Computed values

According to r2SCAN with HSE06 band edges, the PdSi/Ge(110) metal-semiconductor junction has an electron injection barrier of 0.711 eV and a hole injection barrier of -0.0579 eV.